According to r2SCAN, TaSi2N4 (P63/mmc) has a unit-cell volume of 151.1 Å³ and a number of formula units Z of 2.
At the PBEsol level, ErPdAs (F-43m) shows a unit cell volume (12 atoms) of 248.7 Å³.
According to PBE, ZnCd3O4 (Pm-3m) has a unit-cell volume of 103.6 Å³, a number of formula units Z of 1 and a volume per atom of 12.95 Å³.
According to r2SCAN, Ta6W5Al (Immm) has a cell volume V of 403.4 Å³ and a number of formula units Z of 2.
At the PBEsol level, Ta4V3B4C4 (Immm) shows a cell volume of 294.0 Å³ and a number of formula units Z of 2.
According to HSE06, Cd3ZnSe3Te (Pm) has a volume of the conventional unit cell of 231.7 Å³ and a number of atoms in the cell of 8.
At the PBE level, In2NP (P3m1) shows a cell volume of 83.96 Å³ and a number of atoms in the cell of 4.
According to WC, HfRuGa5 (P4/mmm) has a volume of the conventional unit cell of 116.7 Å³ and a number of atoms in the cell of 7.
At the MACE-MPA-0 (machine-learned potential) level, MoRu2Al (Fm-3m) shows a conventional cell volume (16 atoms) of 228.6 Å³.
According to PBE+D3(BJ), Sn3S4Se2 (P3m1) has a cell volume (9 atoms) of 210.7 Å³.
At the r2SCAN+rVV10 level, NaBe2F5 (C2) shows a cell volume (Z = 2) of 189.6 Å³.
At the HSE06 level, Ti3Sn (Pm-3n) shows a unit cell volume (Z = 2) of 141.8 Å³ and a volume per atom of 17.72 Å³.
According to PBEsol, Mo4Ru3Ni3 (P3m1) has a unit-cell volume (10 atoms) of 134.8 Å³ and a volume per atom of 13.48 Å³.
At the SG4 level, Hf2N2S (I4/mmm) shows a unit cell volume (Z = 2) of 196.3 Å³.
At the r2SCAN level, CaReF6 (R-3) shows a cell volume V (hexagonal axes, 24 atoms) of 395.3 Å³.
At the r2SCAN level, SnPbTe2 (R-3m) shows a unit cell volume (hexagonal axes, 12 atoms) of 403.3 Å³ and a volume per atom of 33.61 Å³.